crystal	space group	case	functional	remark	result
CoMoTa$_{2}$	P4/mmm	-	r²SCAN	-	D(E) averaged from about 0.2 eV below to about 0.2 eV above E$_{F}$ 0.754 states/eV per atom; average Fermi velocity 3.545 10⁵ m/s
GeO$_{8}$Ti$_{3}$	Immm	-	HSE06	-	theoretical bandgap 3.1 eV
Al$_{3}$AsN$_{2}$	P6$_{3}$mc	H$_\text{i}^{0}$ defect, 48-atom simulation cell, with respect to the elemental phases	r2SCAN+SOC	-	formation enthalpy 0.4 eV
H$_{7}$Mg$_{2}$Sm	P4$_{1}$2$_{1}$2	-	r²SCAN	signs depend on the cell's orientation	piezoelectric modulus d$_{14}$ -0.6 pC/N
GeZrO3	Pm-3m	-	HSEsol	-	threshold energy for strong absorption (10 per micrometer) 3.280 eV; optical reflectivity at a wavelength of 589 nm 22.80 %; index of refraction n for 589 nm light 2.828; extinction coefficient κ (λ = 589 nm) 0.000; index of refraction n for 193 nm light 1.740; extinction coefficient κ (λ = 193 nm) 2.047
Zr2MoAu	P4/mmm	-	HISS	-	volume per atom 19 Å^3/atom
Cr5GeB2	I4/mcm	-	r²SCAN	-	unscreened plasma frequency 1.24 eV; square root of the mean-square Fermi velocity 1.75 ×10⁵ m/s; bulk resistivity × electron mean free path 63.0 ×10⁻¹⁶ Ω m²; plasma frequency along the direction where it is lowest 1.12 eV; Drude plasma energy (maximum over directions) 1.29 eV; resistivity–mean free path product along the best axis 59.2 ×10⁻¹⁶ Ω m²
AlMg$_{5}$	P1	-	r²SCAN	-	elastic modulus c$_{45}$ -0.6 GPa; elastic modulus c$_{46}$ -0.5 GPa; elastic modulus c$_{56}$ -0.2 GPa
CaAl2Si2-type As$_{2}$BaMg$_{2}$	-	Mg$_\text{i}$ defect, under the most favorable growth conditions for the defect	r2SCAN+rVV10 with HSE06 band edges	further charges may be stable	formation energy with the Fermi level at midgap 0.37 eV
SrGe2P2	P42mc	Se on P's site, in the growth that favours it most	r2SCAN with HSE06 band edges	-	E$_{form}$ at the VBM (q = +1) 1.03 eV; E$_{form}$ at the VBM (q = 0) 2.14 eV
Sm2Ta3O8S2	Pbam	-	r²SCAN	4f moments left out	net spin moment 0.0 μB/atom
Al$_{7}$As$_{3}$P$_{2}$Sb$_{2}$	R3m	-1.5% equibiaxial strain in (10$\bar{1}$0)	HSE06	-	volume per atom 23 Å^3/atom